Calculated properties

r2SCAN with HSE06 band edges gives the P vacancy (V_P) in hexagonal SrAgP (space group P6₃/mmc) (at the defect's most favorable μ limit) a formation energy E_f of the defect with charge +2 for a Fermi level at the top of the valence band of 2.12 eV, a formation energy E_f of the defect with charge +1 for a Fermi level at the top of the valence band of 1.37 eV and a formation energy E_f of the defect with charge 0 for a Fermi level at the top of the valence band of 1.97 eV. r2SCAN with HSE06 band edges gives Sb incorporated on the Ge sublattice (Sb_Ge) in tetragonal Ca₄GeP₄ (space group P4₂/nmc) (at the defect's most favorable μ limit) (remark: further charges may be stable) a formation energy E_f of the defect with charge +1 for a Fermi level at the top of the valence band of 1.22 eV. r2SCAN with HSE06 band edges predicts that interstitial U in UO3 (space group Pm-3m) (in equilibrium with the phases into which the crystal would decompose) (remark: further charges may be stable; The perfect crystal gains by a distortion that a defect or a carrier set off in another calculation, so it is probably unstable at 0 K, and these numbers are for the undistorted form) has a formation energy E_f of the defect with charge +6 for a Fermi level at the top of the valence band of -8.42 eV, a formation energy E_f of the defect with charge +5 for a Fermi level at the top of the valence band of -6.87 eV, a formation energy E_f of the defect with charge +4 for a Fermi level at the top of the valence band of -4.88 eV and a formation energy E_f of the defect with charge +3 for a Fermi level at the top of the valence band of -3.15 eV. r2SCAN+rVV10 with HSE06 band edges predicts that F on Te's site in GeSb2Te4 (space group R3m) (site 3a at 0 0 0.44, in the growth that favours it most) (remark: further charges may be stable) has a formation energy E_f of the defect with charge +1 for a Fermi level at the top of the valence band of 1.37 eV and a formation energy E_f of the defect with charge -1 for a Fermi level at the top of the valence band of 1.49 eV. r2SCAN with HSE06 band edges gives S incorporated on the N sublattice (S_N) in monoclinic Sr₂VN₃ (space group C2/c) (8f position, fractional coordinates 0.22, 0.34, 0.37, synthesis conditions most favouring the defect) (remark: further charges may be stable) a formation energy E_f of the defect with charge 0 for a Fermi level at the top of the valence band of 2.05 eV. r2SCAN with HSE06 band edges predicts that H in an interstitial position (Hᵢ) in alpha-Mg₂GeO₄ (at the defect's most favorable μ limit) has a formation energy E_f of the defect with charge +1 for a Fermi level at the top of the valence band of -2.00 eV and a formation energy E_f of the defect with charge -1 for a Fermi level at the top of the valence band of 6.60 eV. r2SCAN with HSE06 band edges gives the Sr vacancy (V_Sr) in tetragonal Sr₂CaBN₃ (space group P4/mmm) (at the defect's most favorable μ limit) (remark: further charges may be stable) a formation energy E_f of the defect with charge -1 for a Fermi level at the top of the valence band of 3.54 eV and a formation energy E_f of the defect with charge -2 for a Fermi level at the top of the valence band of 3.78 eV. r2SCAN+rVV10 with HSE06 band edges predicts that Br incorporated on the S sublattice (Br_S) in tetragonal BaS₃ (space group P4̄2₁m) (crystallographic site 4e at (0.18, 0.68, 0.48), synthesis conditions most favoring the defect) has a formation energy E_f of the defect with charge +1 for a Fermi level at the top of the valence band of 0.69 eV, a formation energy E_f of the defect with charge 0 for a Fermi level at the top of the valence band of 1.18 eV and a formation energy E_f of the defect with charge -1 for a Fermi level at the top of the valence band of 2.47 eV.